| Compound | Space group | Method | Volume of the conventional unit cell (6 atoms) [Å³] |
|---|---|---|---|
| rutile-type CaBr2 | P42/mnm | SCAN | 200.0 |